| Formula | Symmetry | Method | Result |
|---|---|---|---|
| BiNiB3O7 | Aem2 | r²SCAN+U | spontaneous polarisation 40.9 μC/cm²; switching barrier upper bound 20.2 meV/atom; polar well depth upper bound 20.2 meV/atom; ideal switching field upper bound 13.4 MV/cm; non-polar reference's energy above the crystal 20.2 meV/atom |
| orthorhombic ZnTi2O2(PO4)2 | Fdd2, #43 | r²SCAN | spontaneous polarisation 12.6 μC/cm²; switching barrier upper bound 49.7 meV/atom; polar well depth upper bound 42.5 meV/atom; ideal switching field upper bound 131 MV/cm; non-polar reference's energy above the crystal 42.5 meV/atom |
| α-PbO2-type magnesium dihydride | - | r²SCAN | spontaneous polarisation 0.0 μC/cm² |
| BaCaAl4O8 | Imm2 | r²SCAN | spontaneous polarisation 86.9 μC/cm²; switching barrier upper bound 100 meV/atom; polar well depth upper bound 91.1 meV/atom; ideal switching field upper bound 41.1 MV/cm; non-polar reference's energy above the crystal 91.1 meV/atom |